DFT results

We ran DFT-r2SCAN on tetragonal HfRh4Zn2Sn (#123) and found that its B0 is 196 GPa.
We ran DFT-PBEsol on Sb-site Ge (Ge_Sb) (site 1 of 3) in orthorhombic Ba2AgZn3Sb4 (#21) (1 in 12) (remark: doubtful) and found that its N(E) within ~0.4 eV of EF is 0.235 states/eV per atom.
We ran DFT-PBEsol on monoclinic MoAsP (#12) and found that its formation energy from the elements is -0.41 eV per atom.
When trigonal LaPdSbO6 (#149) is calculated with DFT-r2SCAN (remark: signs depend on the cell's orientation), the clamped-ion electro-optic coefficient r22 is -1.56 pm/V and the clamped-ion electro-optic coefficient r41 is 0.00 pm/V.
When rhombohedral Ag6Se2ClF (#146) is calculated with DFT-r2SCAN, the energy offset between the first and second valence bands is 0.22 eV.
When rhombohedral Sc2S (#166) is calculated with DFT-r2SCAN, the rms electron velocity at the Fermi level is 3.13 10⁵ m/s, the plasma frequency along the a axis is 2.94 eV, the b-axis plasma energy ħω_p is 2.94 eV and the plasma frequency ωp along c is 2.85 eV.
We ran HSE06 + spin-orbit coupling on In0.625Ga0.375As/In0.4375Al0.5625As0.6875Sb0.3125 on InAs0.5625P0.4375(001) and found that its ΔEc (second layer relative to the first layer) is 0.785 eV, its ΔEv (first layer relative to the second layer) is -0.00903 eV, its computed Eg(first layer) is 0.390 eV and its computed Eg(second layer) is 1.17 eV.
We ran DFT-r2SCAN on tetragonal ScInSn2 (#123) and found that its D(EF) is 0.53 per eV per atom.
We ran r2SCAN+rVV10 with HSE06 band edges on the Td-MoTe2/1L InSe junction (remark: this method failed a lab check: a barrier's change between two contacts, against spectra) and found that its Schottky barrier Φn is 0.778 eV and its Schottky barrier Φp is 1.63 eV.
We ran DFT-r2SCAN on tetragonal Ni2AgGa (#123) and found that its real relative permittivity (n² − k²) at 633 nm is -6.9 and its ε2 at 633 nm is 17.
We ran r2SCAN+U on Sr2La3CuFe4O15 (R-3m) and found that its mean net atomic charge of Sr from Bader analysis is 1.63 e, its mean net atomic charge of La from Bader analysis is 2.19 e, its mean net atomic charge of Cu from Bader analysis is 1.36 e, its mean net atomic charge of Fe from Bader analysis is 1.95 e and its mean net atomic charge of O from Bader analysis is -1.26 e.
We ran DFT-r2SCAN on monoclinic Cs2RbEuF6 (#14) and found that its magnetic moment is 0.60 μ_B/atom.
We ran r2SCAN + spin-orbit coupling on L10 CoNi and found that its spin magnetization is 1.42 T. In experiments on CoNi (Fm-3m), the saturation moment per atom is 1.2 μB (extrapolated to 0 K and infinite field, magnetic induction).
When triclinic C12H10F3N3O (#2) is calculated with r2SCAN+rVV10, the m*_DOS (electrons) is 13 mₑ, the conduction-band effective DOS at 300 K is 1.2e+21 per cm³, the E_CB2 − E_CB1 is 0.03 eV, the hole effective mass mp* is 35 mₑ, the density of states effective mass of holes is 16 mₑ and the effective density of states in the valence band at 300 K is 1.7e+21 per cm³.
When orthorhombic UIrSi2 (#71) is calculated with DFT-PBEsol, the V/N is 17.1 Å3/atom.
We ran DFT-r2SCAN on trigonal LuSc2N3 (#164) and found that its magnetic moment is 0.00 μ_B/atom.
When an excess electron self-trapped as a small polaron in cubic K2Te (#225) is calculated with r2SCAN+rVV10 (remark: no self-trapped carrier was found), the E_trap is 0.00 eV.
We ran r2SCAN+rVV10 on the Ag(111)/1L MoTe2 junction and found that its unrelaxed work of separation W_sep is 0.785 J/m^2, its interface distance d is 2.81 Å and its contact work function is 4.30 eV.
We ran DFT-r2SCAN on trigonal KAgZrF6 (#149) (at 10 GPa) (remark: without LO-TO splitting) and found that its highest Γ-point phonon frequency is 608 1/cm.
When LaGaOS2 (Pbcm) is calculated with DFT-r2SCAN, the pressure derivative of the highest mode frequency is 7.5 cm-1/GPa, the Grüneisen constant of the highest-frequency vibration is 0.90, the minimum of −∂ln ωi/∂ln V over modes with ωi ≥ 50 cm-1 is 0.37 and the B0 is 85 GPa.
When beta-NaHSO4 is calculated with DFT-r2SCAN, the dE_g/dP is 131 meV/GPa, the computed slope of Eg versus the natural logarithm of volume is -4.06 eV, the computed change in the smallest direct energy gap per unit volumetric strain is -4.06 eV and the bulk modulus is 30.9 GPa.
We ran r2SCAN+D3(BJ) on trigonal NbMo2S3Se3 (#156) and found that its density is 5.844 g cm⁻³, its mean NN distance is 2.467 Å, its unit cell dimension a is 3.289 Å, its cell length c is 18.74 Å and its mean distance d_avg of the 6 nearest atoms from the Mo site is 2.475 Å.
We ran DFT-r2SCAN on tetragonal Ca2MgPd3As4 (#115) and found that its Mg quadrupolar coupling constant CQ (absolute value) is 0.307 MHz and its Mg NQR frequency ν_NQR (highest line) is 0.092 MHz.
We ran DFT-r2SCAN on hexagonal FeNi3 (#194) and found that its local magnetic moment on Fe is 3.17 Bohr magnetons and its local magnetic moment on Ni is 0.81 Bohr magnetons. As measured, FeNi3 (phase not stated) has an ordered moment of 2.91 μB (for Fe). As measured, FeNi3 (Cu3Au type, Pm-3m) has an ordered moment of 0.62 μB (for Ni, ordered state).
We ran DFT-r2SCAN on orthorhombic Sc8O7N (#47) and found that its magnetic moment is 0.00 μ_B/atom.
When ZrS2(0001) (P-3m1) covered by ZrSe2(0001) (P-3m1) is calculated with r2SCAN+rVV10 with HSE06 band edges, the ΔEv (film relative to the substrate) is 1.08 eV and the ΔEc (film relative to the substrate) is 0.26 eV.
When hexagonal CsKPdGe2 (#187) (+2% biaxial strain in the (10-10) plane) is calculated with DFT-PBEsol, the lowest zone-centre optic mode frequency (negative when imaginary) is 21.61 1/cm.
We ran DD-RSH-CAM on B-site Be (Be_B) in cubic BN (#216) (remark: further charges may be stable) and found that its photoluminescence linewidth at 300 K for recombination of a conduction-band electron with the defect in charge state 0 is 0.48 eV.
When NaLiMgO2 (P3m1) is calculated with r2SCAN + spin-orbit coupling, the VB spin splitting is 0.00 meV and the conduction-band spin splitting Δc is 0.00 meV.
When LuWO4 (P2/c) is calculated with DFT-HSE06, the highest W on-site moment magnitude within atom-centered spheres is 0.38 Bohr magnetons.
We ran r2SCAN+rVV10 with HSE06 band edges on a TmAu(100) (Pm-3m) contact on Ag2ZnSiO4(010) (Pc) (remark: this method failed a lab check: a barrier's change between two metals on one substrate; 4f levels left out) and found that its Schottky barrier Φn is 0.22 eV and its Schottky barrier Φp is 1.96 eV.
When tetragonal BaCaAu2 (#123) is calculated with DFT-r2SCAN, the real relative permittivity (n² − k²) at 633 nm is -3.0 and the ε2 at 633 nm is 4.7.